Nb3TaCN3 (#99) / PET-OMAD-S (machine-learned potential) / cell volume: 85.07 Å³ / number of atoms in the cell: 8
lithium tin arsenide LiSnAs (#166) / PET-OMAD-S (machine-learned potential) / cell volume (hexagonal axes, 18 atoms): 392.9 Å³ / volume per atom: 21.83 Å³